Computed values

DFT (LDA) predicts that MgO4 [P2/m] has a cell volume V of 53.35 Å³, a number of atoms in the cell of 5 and a volume per atom of 10.67 Å³.

DFT-r2SCAN gives WAs2 [Cmc21] a cell volume V of 205.5 Å³, a number of formula units Z of 4 and a volume per atom of 17.13 Å³.

DFT-PBE predicts that tantalum vanadium carbide (Ta₃VC₄) [#12] has a cell volume V (16 atoms) of 172.2 Å³.

DFT-PBEsol predicts that VNbCN [Pm] has a cell volume V (8 atoms) of 78.77 Å³.